First-principles data

InGaAsSb (space group Cc, #9); DFT (r2SCAN); volume of the conventional unit cell: 456.0 Å³; number of formula units Z: 4; volume per atom: 28.50 Å³
Na3Se4 (space group P1, #1); r2SCAN+rVV10; volume of the conventional unit cell: 353.9 Å³; number of formula units Z: 2; volume per atom: 25.28 Å³
BaCuAgSnS3Se (space group P1, #1); DFT (r2SCAN); volume of the conventional unit cell (8 atoms): 203.9 Å³; volume per atom: 25.49 Å³
Y5As (space group R-3m, #166); hybrid DFT (HSE06); volume of the conventional unit cell (hexagonal axes, 18 atoms): 579.2 Å³
SnCu (space group Cmcm); DFT (PBEsol); volume of the conventional unit cell: 142.3 Å³; number of formula units Z: 4
Ga2AlIn4P7 (space group Imm2); DFT (r2SCAN); volume of the conventional unit cell: 652.0 Å³; number of atoms in the cell: 28
Fe3Al (space group Fm-3m, #225); hybrid DFT (HSE06); volume of the conventional unit cell (16 atoms): 205.2 Å³; volume per atom: 12.83 Å³
Ta4Hf5 (space group P-3m1, #164); SevenNet-0 (machine-learned potential); volume of the conventional unit cell: 181.6 Å³; number of atoms in the cell: 9